According to r2SCAN+rVV10, Sc$_{2}$Ag$_{3}$Sb$_{3}$ (R3c) has a cell volume (hexagonal axes) of 1129 Å³ and a number of formula units Z of 6.

At the r2SCAN+rVV10 level, CdSnO3 (R3c) shows a cell volume (hexagonal axes) of 368.1 Å³, a number of atoms in the cell of 30 and a volume per atom of 12.27 Å³.

At the DFT (PBEsol) level, Ru$_{4}$CoNi$_{3}$Al$_{8}$ (I4/mmm) shows a cell volume of 397.4 Å³, a number of atoms in the cell of 32 and a volume per atom of 12.42 Å³.

At the r2SCAN+U level, Sc$_{3}$MoO$_{6}$ (Ia$\bar{3}$) shows a cell volume (Z = 8) of 960.8 Å³.

At the DFT (PBE) level, Na$_{5}$Hg$_{3}$ (Cmmm) shows a cell volume of 446.1 Å³ and a number of atoms in the cell of 16.

According to r2SCAN+rVV10, Hf5Al3C (P63/mcm) has a cell volume (Z = 2) of 321.7 Å³ and a volume per atom of 17.87 Å³.

According to r2SCAN meta-GGA, Y$_{4}$BSeS$_{2}$ (P2/m) has a cell volume of 173.7 Å³, a number of atoms in the cell of 8 and a volume per atom of 21.71 Å³.

At the r2SCAN+rVV10 level, cesium cadmium phosphate (I$\bar{4}$) shows a cell volume (14 atoms) of 280.3 Å³ and a volume per atom of 20.02 Å³.

At the r2SCAN meta-GGA level, Zr$_{3}$Mn$_{2}$Fe (P4/mmm) shows a cell volume of 109.0 Å³ and a number of atoms in the cell of 6.

According to DFT (PBE), alpha-stannous oxide (P4/nmm) has a cell volume of 75.96 Å³ and a number of formula units Z of 2.

At the r2SCAN meta-GGA level, CoMnSe$_{2}$ (I$\bar{4}$2d) shows a cell volume (16 atoms) of 366.7 Å³.

At the vdW-DF-cx level, BaAs$_{2}$Cl$_{8}$ (C2/m) shows a cell volume (22 atoms) of 598.9 Å³ and a volume per atom of 27.22 Å³.

According to DFT (PBEsol), Cu$_{5}$Zr$_{12}$N$_{18}$ (P$\bar{6}$2m) has a cell volume (35 atoms) of 465.9 Å³ and a volume per atom of 13.31 Å³.

According to r2SCAN meta-GGA, BaSr$_{2}$Cd$_{6}$N$_{6}$ (P$\bar{3}$1m) has a cell volume of 257.1 Å³, a number of atoms in the cell of 15 and a volume per atom of 17.14 Å³.

According to DFT (PBE), ScGaAl$_{2}$N$_{4}$ (P$\bar{4}$2m) has a cell volume of 96.10 Å³ and a number of formula units Z of 1.

According to r2SCAN meta-GGA, ZrRh (Pnma) has a cell volume of 144.7 Å³ and a number of formula units Z of 4.

According to DFT (PBE), GaSn (P6$_{3}$/mmc) has a cell volume (4 atoms) of 100.1 Å³.

At the DFT (PBEsol) level, Cd$_{4}$MgSeTe$_{4}$ (I$\bar{4}$m2) shows a cell volume of 654.5 Å³, a number of formula units Z of 2 and a volume per atom of 32.73 Å³.

At the DFT-LDA level, Cs2GeCl3Br (I4mm) shows a cell volume of 446.3 Å³, a number of formula units Z of 2 and a volume per atom of 31.88 Å³.

At the DFT (PBEsol) level, Ti$_{2}$Rh$_{4}$Ni$_{2}$B (I4/mmm) shows a cell volume (Z = 2) of 223.9 Å³.

According to PBE+U, Gd$_{4}$Ni$_{3}$Al$_{16}$ (P4/mmm) has a cell volume (23 atoms) of 412.2 Å³.

According to vdW-DF-cx, Ti3TaAl2C2 (P3m1) has a cell volume of 110.6 Å³ and a number of formula units Z of 1.

At the PBE+D3(BJ) level, Zn$_{2}$NI (P3m1) shows a cell volume of 78.12 Å³ and a number of atoms in the cell of 4.

At the HSE06 hybrid DFT level, La3CuO2S3 (Pnma) shows a cell volume of 693.4 Å³ and a number of formula units Z of 4.